Within r²SCAN+rVV10, monoclinic Cl4 Re1 (space group P2/c) is found to have a unit cell volume of 244.7 Å³ and a number of formula units Z of 2.
Within DFT (r2SCAN), orthorhombic Ag5 Al2 Sr1 (space group Immm) is found to have a unit-cell volume (16 atoms) of 329.1 Å³.